DFT results

According to PBE, CuInSe2 [#25] has a conventional cell volume of 101.7 Å³ and a number of formula units Z of 1.
At the PBE level, Ag3Sn [#187] shows a conventional cell volume (Z = 1) of 80.18 Å³.
According to optB88-vdW, SnTe2 [#164] has a conventional cell volume of 99.96 Å³, a number of formula units Z of 1 and a volume per atom of 33.32 Å³.
According to r2SCAN, ordered WNi3Si0.5Ge1.5 [#107] has a conventional cell volume of 295.8 Å³ and a number of atoms in the cell of 24.